MgZnO2 (P4/nmm) (at 1.5 GPa) was studied in DFT (PBEsol) (remark: without LO-TO splitting), where its top optical phonon equals 571 cm-1.
Within r²SCAN+rVV10, SbAsSe3 (Pnma) (remark: without LO-TO splitting) is found to have a top optical phonon of 241 cm-1.